{"formula": "rhombohedral boron monosulfide", "case": "Cl substitutional on S", "xc": "HSE06", "transition level above valence band (+1/0) [eV]": 1.65, "transition level below conduction band (+1/0) [eV]": 1.31}
{"formula": "Cl3FTl2V", "sg": "#71", "xc": "r2SCAN+U+rVV10", "energy above hull [meV/atom]": 27, "density [g/cm³]": 5.80, "formation energy with spin-orbit coupling [eV/atom]": -1.580}
{"formula": "AlSi2Zr2", "sg": "#71", "xc": "r²SCAN", "states at the Fermi level per eV per atom of its element (Zr 4d)": 0.74, "states at the Fermi level per eV per atom of its element (Al 3p)": 0.11, "states at the Fermi level per eV per atom of its element (Si 3p)": 0.13}
{"formula": "CRh6Zr2", "sg": "#225", "xc": "r²SCAN", "mean Bader basin volume (Zr) [Å³]": 12.2, "mean Bader basin volume (Rh) [Å³]": 16.1, "mean Bader basin volume (C) [Å³]": 6.8}
{"formula": "Sn3Ge3Si2C4", "sg": "P1", "xc": "MACE-MPA-0 (machine-learned potential)", "remark": "doubtful: it relaxed to a cell whose proportions differ from the given one's by over 8%", "formation energy [eV/atom]": 0.5}
{"formula": "Ti2AlO", "sg": "P63/mmc", "xc": "SevenNet-0 (machine-learned potential)", "volume [Å³/atom]": 13}
{"formula": "AlAuSSe", "sg": "#2", "xc": "PET-OMat-S (machine-learned potential)", "formation energy [eV/atom]": -0.6}
{"formula": "IrO6Ru2", "sg": "#150", "xc": "r²SCAN", "plasma frequency [eV]": 0.96, "rms Fermi velocity [×10⁵ m/s]": 1.12, "resistivity times mean free path [×10⁻¹⁶ Ω m²]": 65.7, "lowest plasma frequency [eV]": 0.88, "highest plasma frequency [eV]": 1.09, "resistivity times mean free path along best axis [×10⁻¹⁶ Ω m²]": 50.9}
{"formula": "CuGaSTe", "sg": "#9", "case": "hole-type charge carriers", "xc": "r2SCAN + spin-orbit coupling", "remark": "The undoped crystal's own electrons and holes change the coefficient by 10 μV/K or more up to 10¹⁸ per cm³ at 900 K, and the second set's often at heavier doping and lower temperature too. Those values hang on the gap, and on giving electrons and holes the same relaxation time. r2SCAN usually makes a gap too narrow. HSE06 gives these bands a gap of 1.55 eV", "Seebeck coefficient at 900 K (doping 1e+18 per cm³) [μV/K]": 597, "Seebeck coefficient at 900 K (doping 1e+19 per cm³) [μV/K]": 480, "Seebeck coefficient at 900 K (doping 1e+20 per cm³) [μV/K]": 296, "Seebeck coefficient at 900 K (doping 1e+21 per cm³) [μV/K]": 152}
{"formula": "BiTi3", "sg": "#223", "case": "Si substitutional on Bi, 1 in 8", "xc": "r²SCAN", "substitution energy [eV]": -1.4}
{"formula": "Ga4AlNAs4", "sg": "R3m", "xc": "HSE06", "formation energy [eV/atom]": -0.3}
{"formula": "Ta5TiW4", "sg": "#123", "xc": "r²SCAN", "electrons per atom (filled shells, Ti 3d)": 2.9, "band centre from the Fermi level (filled shells, Ti 3d) [eV]": -1.15, "electrons per atom (filled shells, Ta 5d)": 4.0, "band centre from the Fermi level (filled shells, Ta 5d) [eV]": -2.03, "electrons per atom (filled shells, W 5d)": 5.0, "band centre from the Fermi level (filled shells, W 5d) [eV]": -2.05}
{"formula": "In2Ir2RhY3Zn", "sg": "#38", "xc": "r²SCAN", "field gradient Vzz (In) [×10²¹ V/m²]": -3.24, "field gradient's asymmetry (In)": 0.04, "quadrupole coupling size (In) [MHz]": 60.4, "highest NQR line (In) [MHz]": 10.1}
{"formula": "AsGePd5", "sg": "#123", "xc": "r²SCAN", "electrons per atom (filled shells, As 4s)": 1.6, "band centre from the Fermi level (filled shells, As 4s) [eV]": -12.68, "electrons per atom (filled shells, As 4p)": 3.5, "band centre from the Fermi level (filled shells, As 4p) [eV]": -5.17}
{"formula": "FeSe2(010)/cubic ZrO2(111) interface", "xc": "r2SCAN+rVV10", "work of separation [J/m²]": 0.344, "shortest distance across [Å]": 2.88, "interface dipole [eV]": -0.0754}
{"formula": "BaCaMg2Pd", "sg": "#123", "xc": "r²SCAN", "field gradient Vzz (Ca) [×10²¹ V/m²]": -4.48, "field gradient's asymmetry (Ca)": 0.00, "quadrupole coupling size (Ca) [MHz]": 4.42, "highest NQR line (Ca) [MHz]": 0.947}